First-principles data

SrHfO3 (R-3c), holes by r²SCAN + spin-orbit coupling => thermopower S with 1e+18 carriers/cm³ at 600 K 844 uV/K, thermopower S with 1e+19 carriers/cm³ at 600 K 646 uV/K, thermopower S with 1e+20 carriers/cm³ at 600 K 448 uV/K, thermopower S with 1e+21 carriers/cm³ at 600 K 254 uV/K
trigonal NaCaAlF6 (P321, No. 150), valence-band holes by HSE06 + spin-orbit coupling (remark: The holes are so heavy that they may hop rather than move in bands, which the calculation assumes) => thermopower S with 1e+18 carriers/cm³ at 600 K 896 uV/K, thermopower S with 1e+19 carriers/cm³ at 600 K 698 uV/K, thermopower S with 1e+20 carriers/cm³ at 600 K 500 uV/K, thermopower S with 1e+21 carriers/cm³ at 600 K 302 uV/K
orthorhombic BaSn2O3 (Imma, No. 74), n-type carriers by HSE06 + spin-orbit coupling => thermopower S with 1e+18 carriers/cm³ at 600 K -553 uV/K, thermopower S with 1e+19 carriers/cm³ at 600 K -356 uV/K, thermopower S with 1e+20 carriers/cm³ at 600 K -171 uV/K, thermopower S with 1e+21 carriers/cm³ at 600 K -47 uV/K
monoclinic Sr2SnF8 (C2/m, No. 12), n-type carriers by r²SCAN + spin-orbit coupling => thermopower S with 1e+18 carriers/cm³ at 600 K -549 uV/K, thermopower S with 1e+19 carriers/cm³ at 600 K -352 uV/K, thermopower S with 1e+20 carriers/cm³ at 600 K -168 uV/K, thermopower S with 1e+21 carriers/cm³ at 600 K -47 uV/K
rhombohedral Bi2S3 (R-3m, No. 166), n-type carriers by r²SCAN + spin-orbit coupling (remark: The undoped crystal's own electrons and holes change the coefficient by 10 μV/K or more up to 10¹⁸ per cm³ at 600 K and up to 10¹⁹ at 900 K, and the second set's often at heavier doping and lower temperature too. Those values hang on the gap, and on giving electrons and holes the same relaxation time. r2SCAN usually makes a gap too narrow. HSE06 gives these bands a gap of 0.61 eV) => thermopower S with 1e+18 carriers/cm³ at 600 K -299 uV/K, thermopower S with 1e+19 carriers/cm³ at 600 K -249 uV/K, thermopower S with 1e+20 carriers/cm³ at 600 K -103 uV/K
tetragonal CdSiN2 (I-42d, No. 122), valence-band holes by HSE06 + spin-orbit coupling => thermopower S with 1e+18 carriers/cm³ at 600 K 750 uV/K, thermopower S with 1e+19 carriers/cm³ at 600 K 552 uV/K, thermopower S with 1e+20 carriers/cm³ at 600 K 357 uV/K, thermopower S with 1e+21 carriers/cm³ at 600 K 185 uV/K
orthorhombic Rb2AgVS4 (Fddd, No. 70), valence-band holes by r²SCAN + spin-orbit coupling => thermopower S with 1e+18 carriers/cm³ at 600 K 722 uV/K, thermopower S with 1e+19 carriers/cm³ at 600 K 524 uV/K, thermopower S with 1e+20 carriers/cm³ at 600 K 328 uV/K, thermopower S with 1e+21 carriers/cm³ at 600 K 147 uV/K
trigonal CaZn2N2 (P-3m1, No. 164), n-type carriers by r²SCAN + spin-orbit coupling => thermopower S with 1e+18 carriers/cm³ at 600 K -353 uV/K, thermopower S with 1e+19 carriers/cm³ at 600 K -171 uV/K, thermopower S with 1e+20 carriers/cm³ at 600 K -56 uV/K
orthorhombic Ba3Te2Se (Immm, No. 71), valence-band holes by r²SCAN + spin-orbit coupling => thermopower S with 1e+18 carriers/cm³ at 600 K 602 uV/K, thermopower S with 1e+19 carriers/cm³ at 600 K 406 uV/K, thermopower S with 1e+20 carriers/cm³ at 600 K 225 uV/K, thermopower S with 1e+21 carriers/cm³ at 600 K 93 uV/K
tetragonal BaAg2GeS4 (I-42m, No. 121), valence-band holes by HSE06 + spin-orbit coupling => thermopower S with 1e+18 carriers/cm³ at 600 K 511 uV/K, thermopower S with 1e+19 carriers/cm³ at 600 K 315 uV/K, thermopower S with 1e+20 carriers/cm³ at 600 K 140 uV/K, thermopower S with 1e+21 carriers/cm³ at 600 K 69 uV/K
triclinic ZnIn2Te2S2 (P1, No. 1), valence-band holes by r²SCAN + spin-orbit coupling => thermopower S with 1e+18 carriers/cm³ at 600 K 568 uV/K, thermopower S with 1e+19 carriers/cm³ at 600 K 372 uV/K, thermopower S with 1e+20 carriers/cm³ at 600 K 192 uV/K, thermopower S with 1e+21 carriers/cm³ at 600 K 75 uV/K
rhombohedral SbSiTe3 (R-3, No. 148), valence-band holes by HSE06 + spin-orbit coupling => thermopower S with 1e+18 carriers/cm³ at 600 K 560 uV/K, thermopower S with 1e+19 carriers/cm³ at 600 K 367 uV/K, thermopower S with 1e+20 carriers/cm³ at 600 K 184 uV/K, thermopower S with 1e+21 carriers/cm³ at 600 K 57 uV/K
monoclinic Ca2WO5 (C2, No. 5), valence-band holes by HSE06 + spin-orbit coupling => thermopower S with 1e+18 carriers/cm³ at 600 K 774 uV/K, thermopower S with 1e+19 carriers/cm³ at 600 K 575 uV/K, thermopower S with 1e+20 carriers/cm³ at 600 K 378 uV/K, thermopower S with 1e+21 carriers/cm³ at 600 K 190 uV/K
triclinic ZnGaAlTeSe3 (P1, No. 1), n-type carriers by r²SCAN + spin-orbit coupling => thermopower S with 1e+18 carriers/cm³ at 600 K -544 uV/K, thermopower S with 1e+19 carriers/cm³ at 600 K -350 uV/K, thermopower S with 1e+20 carriers/cm³ at 600 K -180 uV/K, thermopower S with 1e+21 carriers/cm³ at 600 K -78 uV/K
brucite Mg(OH)2 (P-3m1, No. 164), valence-band holes by r²SCAN + spin-orbit coupling => thermopower S with 1e+18 carriers/cm³ at 600 K 841 uV/K, thermopower S with 1e+19 carriers/cm³ at 600 K 643 uV/K, thermopower S with 1e+20 carriers/cm³ at 600 K 445 uV/K, thermopower S with 1e+21 carriers/cm³ at 600 K 251 uV/K
trigonal AlSiP (P3m1, No. 156), n-type carriers by HSE06 + spin-orbit coupling => thermopower S with 1e+18 carriers/cm³ at 600 K -584 uV/K, thermopower S with 1e+19 carriers/cm³ at 600 K -387 uV/K, thermopower S with 1e+20 carriers/cm³ at 600 K -200 uV/K, thermopower S with 1e+21 carriers/cm³ at 600 K -76 uV/K
orthorhombic LaAsTe (Pnma, No. 62), valence-band holes by r²SCAN + spin-orbit coupling (remark: The undoped crystal's own electrons and holes change the coefficient by 10 μV/K or more up to 10¹⁸ per cm³ at 300 K, up to 10¹⁹ at 600 K and up to 10²⁰ at 900 K, and the second set's often at heavier doping and lower temperature too. Those values hang on the gap, and on giving electrons and holes the same relaxation time. r2SCAN usually makes a gap too narrow. HSE06 gives these bands a gap of 0.39 eV) => thermopower S with 1e+18 carriers/cm³ at 600 K 8 uV/K, thermopower S with 1e+19 carriers/cm³ at 600 K 193 uV/K, thermopower S with 1e+20 carriers/cm³ at 600 K 194 uV/K, thermopower S with 1e+21 carriers/cm³ at 600 K 51 uV/K
Sr5Se4S (I4/mmm), holes by HSE06 + spin-orbit coupling => thermopower S with 1e+18 carriers/cm³ at 600 K 581 uV/K, thermopower S with 1e+19 carriers/cm³ at 600 K 384 uV/K, thermopower S with 1e+20 carriers/cm³ at 600 K 197 uV/K, thermopower S with 1e+21 carriers/cm³ at 600 K 72 uV/K
tetragonal Cu2BeGeS4 (I-42m, No. 121), valence-band holes by r²SCAN + spin-orbit coupling (remark: The undoped crystal's own electrons and holes change the coefficient by 10 μV/K or more up to 10¹⁸ per cm³ at 600 K and up to 10¹⁹ at 900 K, and the second set's often at heavier doping and lower temperature too. Those values, of which some even have their sign reversed, hang on the gap, and on giving electrons and holes the same relaxation time. r2SCAN usually makes a gap too narrow. HSE06 gives these bands a gap of 1.53 eV) => thermopower S with 1e+18 carriers/cm³ at 600 K 607 uV/K, thermopower S with 1e+19 carriers/cm³ at 600 K 449 uV/K, thermopower S with 1e+20 carriers/cm³ at 600 K 258 uV/K, thermopower S with 1e+21 carriers/cm³ at 600 K 114 uV/K
BeP2 (C2/c), holes by HSE06 + spin-orbit coupling => thermopower S with 1e+18 carriers/cm³ at 600 K 593 uV/K, thermopower S with 1e+19 carriers/cm³ at 600 K 396 uV/K, thermopower S with 1e+20 carriers/cm³ at 600 K 212 uV/K, thermopower S with 1e+21 carriers/cm³ at 600 K 83 uV/K
cubic GaAl3N4 (P-43m, No. 215), valence-band holes by HSE06 + spin-orbit coupling => thermopower S with 1e+18 carriers/cm³ at 600 K 798 uV/K, thermopower S with 1e+19 carriers/cm³ at 600 K 599 uV/K, thermopower S with 1e+20 carriers/cm³ at 600 K 401 uV/K, thermopower S with 1e+21 carriers/cm³ at 600 K 208 uV/K
orthorhombic MoO2F2 (Cmcm, No. 63), n-type carriers by r²SCAN + spin-orbit coupling => thermopower S with 1e+18 carriers/cm³ at 600 K -698 uV/K, thermopower S with 1e+19 carriers/cm³ at 600 K -500 uV/K, thermopower S with 1e+20 carriers/cm³ at 600 K -305 uV/K, thermopower S with 1e+21 carriers/cm³ at 600 K -137 uV/K
monoclinic BaIn2(P2O7)2 (C2/c, No. 15), valence-band holes by HSE06 + spin-orbit coupling (remark: The holes are so heavy that they may hop rather than move in bands, which the calculation assumes) => thermopower S with 1e+18 carriers/cm³ at 600 K 762 uV/K, thermopower S with 1e+19 carriers/cm³ at 600 K 563 uV/K, thermopower S with 1e+20 carriers/cm³ at 600 K 365 uV/K, thermopower S with 1e+21 carriers/cm³ at 600 K 164 uV/K
tetragonal Ba2ScO3F (I4mm, No. 107), valence-band holes by r²SCAN + spin-orbit coupling => thermopower S with 1e+18 carriers/cm³ at 600 K 731 uV/K, thermopower S with 1e+19 carriers/cm³ at 600 K 533 uV/K, thermopower S with 1e+20 carriers/cm³ at 600 K 336 uV/K, thermopower S with 1e+21 carriers/cm³ at 600 K 158 uV/K
cubic Ag4(SO4)Te (P213, No. 198), valence-band holes by HSE06 + spin-orbit coupling (remark: The holes are so heavy that they may hop rather than move in bands, which the calculation assumes) => thermopower S with 1e+18 carriers/cm³ at 600 K 755 uV/K, thermopower S with 1e+19 carriers/cm³ at 600 K 557 uV/K, thermopower S with 1e+20 carriers/cm³ at 600 K 358 uV/K, thermopower S with 1e+21 carriers/cm³ at 600 K 161 uV/K
monoclinic InSbS (C2/m, No. 12), n-type carriers by r²SCAN + spin-orbit coupling => thermopower S with 1e+18 carriers/cm³ at 600 K -452 uV/K, thermopower S with 1e+19 carriers/cm³ at 600 K -261 uV/K, thermopower S with 1e+20 carriers/cm³ at 600 K -114 uV/K, thermopower S with 1e+21 carriers/cm³ at 600 K -77 uV/K
YAgSe2 (P212121), electrons by r²SCAN + spin-orbit coupling => thermopower S with 1e+18 carriers/cm³ at 600 K -654 uV/K, thermopower S with 1e+19 carriers/cm³ at 600 K -456 uV/K, thermopower S with 1e+20 carriers/cm³ at 600 K -261 uV/K, thermopower S with 1e+21 carriers/cm³ at 600 K -99 uV/K
tetragonal Ag2SnF6 (P42/mnm, No. 136), n-type carriers by HSE06 + spin-orbit coupling => thermopower S with 1e+18 carriers/cm³ at 600 K -498 uV/K, thermopower S with 1e+19 carriers/cm³ at 600 K -302 uV/K, thermopower S with 1e+20 carriers/cm³ at 600 K -128 uV/K
Li2CdSn (F-43m), holes by HSE06 + spin-orbit coupling => thermopower S with 1e+18 carriers/cm³ at 600 K 32 uV/K, thermopower S with 1e+19 carriers/cm³ at 600 K 34 uV/K, thermopower S with 1e+20 carriers/cm³ at 600 K 56 uV/K, thermopower S with 1e+21 carriers/cm³ at 600 K 36 uV/K
NdZnAsO (P4/nmm), holes by HSE06 => thermopower S with 1e+18 carriers/cm³ at 600 K 656 uV/K, thermopower S with 1e+19 carriers/cm³ at 600 K 458 uV/K, thermopower S with 1e+20 carriers/cm³ at 600 K 263 uV/K, thermopower S with 1e+21 carriers/cm³ at 600 K 85 uV/K
Sr(BrO3)2·H2O (C2/c), electrons by HSE06 + spin-orbit coupling => thermopower S with 1e+18 carriers/cm³ at 600 K -704 uV/K, thermopower S with 1e+19 carriers/cm³ at 600 K -506 uV/K, thermopower S with 1e+20 carriers/cm³ at 600 K -308 uV/K, thermopower S with 1e+21 carriers/cm³ at 600 K -121 uV/K
SrCa3Sn2 (Pmc21), electrons by r²SCAN + spin-orbit coupling (remark: The undoped crystal's own electrons and holes change the coefficient by 10 μV/K or more up to 10¹⁸ per cm³ at 600 K and up to 10¹⁹ at 900 K, and the second set's often at heavier doping and lower temperature too. Those values hang on the gap, and on giving electrons and holes the same relaxation time. r2SCAN usually makes a gap too narrow. HSE06 gives these bands a gap of 0.57 eV) => thermopower S with 1e+18 carriers/cm³ at 600 K -440 uV/K, thermopower S with 1e+19 carriers/cm³ at 600 K -337 uV/K, thermopower S with 1e+20 carriers/cm³ at 600 K -186 uV/K, thermopower S with 1e+21 carriers/cm³ at 600 K -84 uV/K